Simulation summary

Compound, Symmetry, Functional, Remark, Result
GeO₈Si₃, P3, MACE-MPA-0+D3(BJ) (machine-learned potential), -, volume of the conventional unit cell 194.8 Å³; number of formula units Z 1; volume per atom 16.23 Å³
Li2MgTiO4, P21/c, r2SCAN, -, unit cell volume 366.7 Å³; number of atoms in the cell 32
CN₄TaTi₄, P3m1, PBEsol, -, unit-cell volume (10 atoms) 99.62 Å³
CNZr₂, P4/mmm, PBE, -, cell volume V (Z = 1) 50.36 Å³; volume per atom 12.59 Å³
fcc Au, -, PBEsol, -, volume of the unit cell 69.12 Å³; number of atoms in the cell 4
BaHg₂Rb₂Se₄, C2/m, r2SCAN+rVV10, -, cell volume V (Z = 2) 587.9 Å³; volume per atom 32.66 Å³
C12H12Br2Cl2CuN2, P-1, rVV10, -, unit cell volume (31 atoms) 368.9 Å³; volume per atom 11.90 Å³
half-Heusler BiMgNi, F4̄3m, CHGNet 0.3.0 (machine-learned potential), -, unit cell volume 246.0 Å³; number of formula units Z 4
Br₃FrMn, P6₃/mmc, LDA+U, not the ground state, volume of the unit cell 305.7 Å³; number of atoms in the cell 10
CoPt, P4/nmm, PBEsol, -, unit-cell volume 51.62 Å³; number of atoms in the cell 4
Ge₃NiPt₂Ti₃, P3m1, PET-OMat-S (machine-learned potential), -, conventional cell volume 153.4 Å³; number of atoms in the cell 9
H₂O₃PRb, P2₁/c, r2SCAN, -, unit cell volume (56 atoms) 803.0 Å³; volume per atom 14.34 Å³
Ag₂In, C2/c, PBEsol, -, unit cell volume 219.2 Å³; number of atoms in the cell 12
HfWN2, P-6m2, PBEsol, -, unit cell volume 49.72 Å³; number of atoms in the cell 4; volume per atom 12.43 Å³
GaO₆Sc₃, R3, LDA, -, unit cell volume (hexagonal axes) 321.9 Å³; number of formula units Z 3
Cd₂CuPt₃, P3̄m1, PET-OMAD-S (machine-learned potential), -, volume of the unit cell (6 atoms) 93.62 Å³; volume per atom 15.60 Å³
HgO₉Sb₂Sr₃, P3̄m1, HSE06, -, unit-cell volume 211.5 Å³; number of atoms in the cell 15
α-Cl₃CsPb, -, r2SCAN+rVV10, -, cell volume 178.2 Å³; number of formula units Z 1
Ba₃Cu₂Mg₂P₄, P3̄m1, LDA, -, cell volume 249.3 Å³; number of atoms in the cell 11
Rh, Im3̄m, r2SCAN-L, -, cell volume 29.03 Å³; number of atoms in the cell 2
CGeMn₃, Pm3̄m, MACE-MPA-0 (machine-learned potential), -, unit cell volume 57.64 Å³; number of atoms in the cell 5
Cl₆GeSr, Fm3̄m, rev-vdW-DF2, -, unit cell volume (Z = 4) 1118 Å³; volume per atom 34.94 Å³
Cu₄Te₃, R3̄m, rev-vdW-DF2, -, conventional cell volume (hexagonal axes) 460.1 Å³; number of formula units Z 3; volume per atom 21.91 Å³
Cl₆Cs₂HgPd, I4/mmm, HSE06, -, cell volume V 637.8 Å³; number of atoms in the cell 20; volume per atom 31.89 Å³
AuAlTe2, I-42d, PBEsol+SOC, -, unit-cell volume 469.9 Å³; number of formula units Z 4
BeHgMnTe₃, Imm2, r2SCAN, not the ground state, unit cell volume (Z = 2) 356.5 Å³
Ag2MgInTe4, I-4, r2SCAN+rVV10, -, unit-cell volume 522.9 Å³; number of atoms in the cell 16
Br₆CsKU, F4̄3m, r2SCAN, -, volume of the unit cell 1357 Å³; number of atoms in the cell 36; volume per atom 37.70 Å³
BiO₄V, P2₁/m, PBE, -, unit cell volume 196.6 Å³; number of formula units Z 2
LiO₈W₂Y, P2/c, r2SCAN, -, cell volume V 291.8 Å³; number of atoms in the cell 24; volume per atom 12.16 Å³
Al₂BiLaO₆, P4/mmm, r2SCAN, -, unit cell volume 107.2 Å³; number of formula units Z 1; volume per atom 10.72 Å³
MoAu7, Im-3m, r2SCAN, -, unit cell volume (16 atoms) 284.8 Å³